SevenNet-0+D3(BJ) (machine-learned potential) run on NaP₃O₈ [C2/m] (remark: doubtful: it relaxed to a cell whose proportions differ from the given one's by over 8%) finished: unit-cell volume (24 atoms) = 256.4 Å³, volume per atom = 10.68 Å³
LAK run on TaNb2VN4 [Pmm2] finished: cell volume V = 84.68 Å³, number of atoms in the cell = 8
r2SCAN+D3(BJ)-ATM run on Ca₆Tl₂O [Fm3̄m] finished: unit cell volume = 959.8 Å³, number of formula units Z = 4, volume per atom = 26.66 Å³
DFT-r2SCAN run on Sr3Ir3Zn [Cmcm] finished: conventional cell volume = 674.0 Å³, number of atoms in the cell = 28, volume per atom = 24.07 Å³
SevenNet-l3i5 (machine-learned potential) run on Zr5TiTa2N2 [I4/mmm] finished: unit cell volume = 363.5 Å³, number of formula units Z = 2, volume per atom = 18.17 Å³
DFT (LDA) run on Sn2Ge2Se3Te [Pm] finished: volume of the conventional unit cell = 196.9 Å³, number of formula units Z = 1, volume per atom = 24.62 Å³
rev-vdW-DF2 run on MgGe₂Sn₃O₆ [P4mm] finished: volume of the unit cell (12 atoms) = 200.9 Å³
DFT-r2SCAN run on MoCoP [P6̄2m] finished: volume of the conventional unit cell = 107.7 Å³, number of atoms in the cell = 9, volume per atom = 11.97 Å³
DFT (LDA) run on BeZnS₂ [R3m] finished: unit cell volume (hexagonal axes, 12 atoms) = 194.2 Å³
DFT-HSE06 run on CuMg₂AlSe₄ [I4̄] finished: unit cell volume (16 atoms) = 385.8 Å³, volume per atom = 24.11 Å³
DFT-r2SCAN run on La₂Cu₂AsO₂S [P4mm] finished: cell volume V = 141.0 Å³, number of formula units Z = 1, volume per atom = 17.62 Å³
DFT-PBEsol run on SiSn [Cm] finished: conventional cell volume = 696.8 Å³, number of formula units Z = 12, volume per atom = 29.03 Å³